{"compound": "KTbGeSeS3", "space_group": "P2_12_12_1", "method": "GGA-PBEsol", "remark": "4f moments left out", "magnetic moment [μB/formula unit]": 0.00}